Formula & Symmetry & System & Functional & Remark & Result \\
\hline
TcNiO$_{5}$ & C2/c, #15 & - & hybrid DFT (HSE06) & - & sizes of the largest moments within atomic spheres (Ni) 1.74 μB; sizes of the largest moments within atomic spheres (O) 0.83 μB \\
VCsOBrCl$_{3}$ & P1, #1 & +2% biaxial strain in (100), no Poisson relaxation & DFT (PBEsol) & doubtful & static dielectric constant 7.8 \\
Al$_{5}$RuTaTi & P4/mmm, #123 & - & optB88-vdW & - & calculated band gap 0.00 eV \\
SnHgAgLiS$_{3}$Te & P1, #1 & - & TPSSh & - & calculated band gap 1.15 eV \\